First-principles data

Crystal & Symmetry & Method & Result \\
\hline
KLiTe & P4/nmm & PBEsol+D3(BJ) & unit cell volume 162.7 Å³; number of atoms in the cell 6; volume per atom 27.12 Å³ \\
BaSnNb2O6 & P4/mmm & MACE-MPA-0 (machine-learned potential) & unit cell volume 141.3 Å³; number of formula units Z 1 \\
BiCuS2 & Pnma & r²SCANh & unit cell volume 351.8 Å³; number of formula units Z 4 \\
TiVW2 & F-43m & DFT-HSE06 & unit cell volume 242.9 Å³; number of atoms in the cell 16 \\
Sc4Pd3Zn & P4/mmm & DFT-r2SCAN & unit cell volume 144.3 Å³; number of formula units Z 1 \\
KNa3OBr2 & Immm & DFT-PBEsol & unit cell volume (14 atoms) 342.6 Å³; volume per atom 24.47 Å³ \\
In5N2PAs2 & Cm & SevenNet-l3i5 (machine-learned potential) & unit cell volume 451.0 Å³; number of atoms in the cell 20; volume per atom 22.55 Å³ \\
hematite (iron(III) oxide) & - & vdW-DF-cx & unit cell volume (hexagonal axes) 290.4 Å³; number of atoms in the cell 30; volume per atom 9.680 Å³ \\
pyrite FeS2 & Pa-3 & DFT-PBEsol & unit cell volume 152.3 Å³; number of atoms in the cell 12; volume per atom 12.69 Å³ \\
SrCu16In8B7HSe31 & P1 & r²SCANh & unit cell volume 1332 Å³; number of formula units Z 1; volume per atom 20.82 Å³ \\
SrMnGe & P4/nmm & r²SCAN+rVV10 & unit cell volume (6 atoms) 142.3 Å³; volume per atom 23.72 Å³ \\
Hf6Zr2C4N & C2/m & DFT-PBEsol & unit cell volume (Z = 2) 386.4 Å³ \\